{"compound": "YSc4InN6", "space_group": "#6", "system": "C at the N position (CN) (next to 1 In, 3 Sc and 2 Y), 1 out of 12", "method": "DFT-PBEsol", "theoretical gap between filled and empty levels [eV]": 0.000}
{"compound": "BaB6", "space_group": "#221", "system": "neutral B vacancy defect (VB), supercell size: 28 atoms", "method": "DFT-HSE06", "remark": "doubtful: the moment doesn't fit the electron count, so bands are partly filled on this k-mesh", "theoretical gap between filled and empty levels [eV]": 0.000, "net spin moment of the cell [μB]": 0.750, "largest spin moment on one atom [μB]": 0.137}
{"compound": "Ba3SrNb2O9", "space_group": "P-3m1", "system": "Rb substituting for Ba (12-fold site), 1 in 9", "method": "DSH", "remark": "doubtful: the k-mesh, or the interpolation on it, may be too coarse", "theoretical gap between filled and empty levels [eV]": 0.474}
{"compound": "In3PAs2", "space_group": "P3m1", "system": "neutral As vacancy (site 1 of 4), 48-atom cell", "method": "DFT-PBEsol", "remark": "doubtful: the moment doesn't fit the electron count, so bands are partly filled on this k-mesh", "theoretical gap between filled and empty levels [eV]": 0.000}
{"compound": "Sr4GeSeI2", "space_group": "P2/m", "system": "neutral Ge vacancy, 32-atom cell", "method": "DFT-PBEsol", "theoretical gap between filled and empty levels [eV]": 0.000}
{"compound": "RbKCd2As2", "space_group": "#164", "method": "LDA (VWN)", "theoretical gap between filled and empty levels [eV]": 0.000}
{"compound": "WMo3Se4Te4", "space_group": "#25", "system": "neutral W-on-Se antisite defect (WSe) (next to 2 Mo and 1 W), supercell size: 24 atoms", "method": "DFT-HSE06", "theoretical gap between filled and empty levels [eV]": 0.000}
{"compound": "In7P2As4Sb", "space_group": "#160", "method": "HISS", "theoretical gap between filled and empty levels [eV]": 0.030}
{"compound": "WMoS4", "space_group": "#8", "system": "Bi at the Mo position (BiMo) (site 1 of 2), 1 out of 6", "method": "r2SCAN+D3(BJ)", "theoretical gap between filled and empty levels [eV]": 0.000}
{"compound": "thortveitite-type Sc2Ge2O7", "system": "Pd at the Ge position (PdGe), 1 out of 6", "method": "DFT-r2SCAN", "theoretical gap between filled and empty levels [eV]": 0.748}
{"compound": "GaAl3N2P2", "space_group": "#156", "system": "In at the Ga position (InGa), 1 out of 4", "method": "DFT-HSE06", "theoretical gap between filled and empty levels [eV]": 0.174}
{"compound": "Bi3Te2S", "space_group": "#164", "system": "Ni at the Bi position (NiBi) (next to 3 S), 1 out of 18", "method": "OFR2", "remark": "doubtful: the moment doesn't fit the electron count, so bands are partly filled on this k-mesh", "theoretical gap between filled and empty levels [eV]": 0.000}
{"compound": "In7GaP8", "space_group": "#42", "system": "neutral P-on-In antisite defect (PIn) (site 1 of 3), supercell size: 32 atoms", "method": "DFT-HSE06", "theoretical gap between filled and empty levels [eV]": 0.000}
{"compound": "H2Cu3O2F4", "space_group": "#14", "method": "AM05", "remark": "not the ground state", "theoretical gap between filled and empty levels [eV]": 0.095}
{"compound": "hexagonal WSi2", "system": "S at the Si position (SSi), dopant: S, 16.7%", "method": "DFT-HSE06", "theoretical gap between filled and empty levels [eV]": 0.000}
{"compound": "Sn3Ge11Si2", "space_group": "#156", "system": "Al at the Ge position (AlGe) (site 8 of 11), 1 out of 33", "method": "r2SCAN+rVV10", "theoretical gap between filled and empty levels [eV]": 0.000}